Computed values

CAM-B3LYP+SOC gives tetragonal Al4AsSb3 [I-42m] a unit cell volume of 440.3 Å³ and a number of formula units Z of 2.
DFT (r2SCAN) predicts that trigonal VSrAsO6 [P-31c] has a conventional cell volume (18 atoms) of 227.9 Å³.
PET-OMat-S (machine-learned potential) gives trigonal NiFe2 [P-3m1] a volume of the unit cell (Z = 1) of 34.18 Å³.
DFT (r2SCAN) predicts that orthorhombic In9Co4Zr11 [Cmmm] has a unit cell volume of 961.4 Å³ and a number of atoms in the cell of 48.
vdW-DF3-opt2 predicts that In2Al4N5Sb [P3m1] has a unit cell volume (12 atoms) of 176.7 Å³.
PET-MAD-S 1.6 (machine-learned potential) gives tetragonal CuNbHf [P4/nmm] a unit cell volume (Z = 2) of 102.8 Å³.
HSE06+D3 gives monoclinic C14H24Si2 [C2/m] a unit cell volume (80 atoms) of 780.9 Å³.
DFT (r2SCAN) gives cubic PbPdTh [F-43m] a unit cell volume (Z = 4) of 319.9 Å³.
EAM (force field) predicts that tetragonal Pd2Ti [I4/mmm] (remark: doubtful: it relaxed to a cell whose proportions differ from the given one's by over 8%) has a unit cell volume (Z = 2) of 97.61 Å³.
DFT (PBEsol) gives cubic AgCo4Se8 [F-43m] a conventional cell volume (Z = 4) of 989.4 Å³.
DFT (r2SCAN) gives W2Ru2Cu3Ni [Pmmm] a volume of the unit cell (8 atoms) of 104.0 Å³ and a volume per atom of 13.00 Å³.
hybrid DFT (HSE06) predicts that GeMoO4 [I41md] has a conventional cell volume (Z = 4) of 247.2 Å³.
PET-MAD-S 1.6 (machine-learned potential) predicts that monoclinic SnSrBa2Se3S [Pm] has a volume of the conventional unit cell of 256.4 Å³ and a number of formula units Z of 1.
DFT (PBEsol) predicts that monoclinic AlIn2Sc3N6 [C2/m] has a unit cell volume of 269.0 Å³, a number of formula units Z of 2 and a volume per atom of 11.21 Å³.
DFT (PBEsol) gives orthorhombic ordered AlP0.2As0.8 [Imm2] a volume of the unit cell (20 atoms) of 449.0 Å³ and a volume per atom of 22.45 Å³.
DFT (r2SCAN) predicts that Mg3Mn2N4 [R-3m] has a conventional cell volume (hexagonal axes) of 279.2 Å³, a number of formula units Z of 3 and a volume per atom of 10.34 Å³.
DFT (r2SCAN) gives KLaGeS4 [P21] a unit cell volume (Z = 2) of 379.8 Å³.
PET-OMat-S (machine-learned potential) predicts that GeSi2N4 [P21/m] has a unit cell volume (Z = 2) of 158.0 Å³ and a volume per atom of 11.28 Å³.
DFT (r2SCAN) gives orthorhombic TaSc2LiN4 [Fmm2] a unit cell volume (32 atoms) of 346.9 Å³.
r2SCAN+U gives Co2CrTaO6 [R3] a volume of the conventional unit cell (hexagonal axes, 30 atoms) of 318.9 Å³.
DFT (r2SCAN) gives orthorhombic VTi2O4 [Imma] a unit cell volume (Z = 4) of 307.4 Å³ and a volume per atom of 10.98 Å³.
RPBE predicts that cubic NbAlSr2O6 [Fm-3m] has a cell volume of 496.4 Å³, a number of formula units Z of 4 and a volume per atom of 12.41 Å³.
PBE+U predicts that rhombohedral CoIr3Rb6O12 [R-3] has a cell volume (hexagonal axes, Z = 3) of 1185 Å³.
DFT (r2SCAN) gives orthorhombic BiIn2SbO8 [Immm] a unit cell volume (24 atoms) of 308.7 Å³.
DFT (PBEsol) predicts that trigonal ordered Hf0.5Zr1.5In [P-3m1] has a volume of the conventional unit cell of 128.8 Å³ and a number of atoms in the cell of 6.
rMS-RPBEl predicts that trigonal PbMg4SiO8 [P3m1] has a cell volume (Z = 1) of 168.4 Å³ and a volume per atom of 12.03 Å³.
r2SCAN+rVV10 gives monoclinic PbO2 [C2/m] a unit-cell volume of 254.4 Å³ and a number of formula units Z of 6.
vdW-DF-cx gives orthorhombic WTe2 [Pmn2_1] a unit cell volume of 304.6 Å³ and a number of formula units Z of 4.
PET-OMAD-S (machine-learned potential) gives rhombohedral WSiC2 [R3m] a volume of the unit cell (hexagonal axes) of 137.9 Å³ and a number of atoms in the cell of 12.
EAM (force field) predicts that L10 CuAu [P4/mmm] has a unit cell volume (2 atoms) of 28.85 Å³.
DFT (PBEsol) predicts that Nb4VZn [Amm2] has a unit cell volume of 193.8 Å³, a number of atoms in the cell of 12 and a volume per atom of 16.15 Å³.
MACE-MPA-0 (machine-learned potential) gives tetragonal Ga2Y4O [I4/mmm] a cell volume of 324.1 Å³ and a number of formula units Z of 2.